Calculated properties

Compound & Space group & Functional & Remark & Formation energy from the elements [eV per atom] & measured \\
\hline
MgWO4 & C2/c, no. 15 & DFT (r2SCAN) & - & -2.56 & MgWO4 (monoclinic, P2/c): formation enthalpy -1533.9 kJ/mol (298 K) \\
Ga4NAs3 & Cm, no. 8 & DFT-PBEsol & - & -0.21 & - \\
MnPaAsO6 & P-31c, no. 163 & r2SCAN+U & - & -2.41 & - \\
Cr3Si-type Ti3Pt & - & DFT-PBEsol & - & -0.68 & - \\
Pt3H2 & R-3c, no. 167 & DFT (r2SCAN) & - & 0.14 & - \\
Pd4Cu3Al2 & P-3m1, no. 164 & DFT (r2SCAN) & - & -0.54 & - \\
CrIr8 & I4/mmm, no. 139 & DFT (r2SCAN) & - & -0.09 & - \\
MgZn3S2Se2 & R3m & MACE-MPA-0+D3(BJ) (machine-learned potential) & - & -0.89 & - \\
ZnAsInS4 & Imma, no. 74 & PET-MAD-S 1.6+D3(BJ) (machine-learned potential) & - & -0.63 & - \\
TiPt2S2Se4 & Cm, no. 8 & r2SCAN+D3(BJ) & - & -0.76 & - \\
RbLiS & P-6m2, no. 187 & hybrid DFT (HSE06) & doubtful: it includes the strain energy of another functional's geometry & -1.22 & - \\
FeSc2NpO8 & Cmmm & r2SCAN+U & - & -2.87 & - \\
ScAsS2 & C2/c, no. 15 & DFT (r2SCAN) & - & -1.14 & - \\
ordered Zn0.25Cd0.75S0.25Se0.5Te0.25 & Amm2, no. 38 & PBEsol+D3(BJ) & doubtful: it includes the strain energy of another functional's geometry & -0.43 & - \\
V2H & I41/amd, no. 141 & DFT (LDA) & - & -0.24 & - \\
NbCl5 & P63/mmc, no. 194 & rev-vdW-DF2 & - & -1.41 & NbCl5 (C2/m): formation enthalpy -797.1 kJ/mol (298 K) \\
1T-CrTe2 & P-3m1, no. 164 & BEEF-vdW & - & -0.19 & - \\
LaNi2P2 & I4/mmm, no. 139 & DFT (r2SCAN) & - & -1.06 & - \\
SrMn2Co2GaAl2As & P4mm & DFT (r2SCAN) & - & -0.43 & - \\
TiV5Sn2 & P-4m2, no. 115 & DFT (r2SCAN) & - & -0.17 & - \\
ordered Ta2.5Nb0.5S2 & Cmmm, no. 65 & r2SCAN+D3(BJ) & - & -0.81 & - \\
La8Ti3W13O51 & P3m1, no. 156 & DFT (r2SCAN) & - & -2.83 & - \\
Cs2NpO4 & I4/mmm & r2SCAN+U & - & -2.65 & formation enthalpy -1788.1 kJ/mol (298.15 K) \\
Co4Ni3Pd & P2/m, no. 10 & OFR2 & doubtful: it includes the strain energy of another functional's geometry & 0.05 & - \\
Bi4CrS7 & C2/m, no. 12 & DFT (r2SCAN) & - & -0.49 & - \\
SrHgI2 & R-3m & r2SCAN+rVV10 & - & -1.34 & - \\
HfPdGa2 & Cmcm & DFT (r2SCAN) & - & -0.63 & - \\
Y4SeS4 & C2/m, no. 12 & DFT (r2SCAN) & - & -2.32 & - \\
Cd5HgS3Se3 & P3m1, no. 156 & rev-vdW-DF2 & - & -0.58 & - \\
Fr2NaCoF6 & C2/m & r2SCAN+U & - & -2.72 & - \\
InOF & Pbcm & DFT (r2SCAN) & - & -2.27 & - \\
Sc2FeC2 & C2/m, no. 12 & PET-OMat-S (machine-learned potential) & - & -0.45 & - \\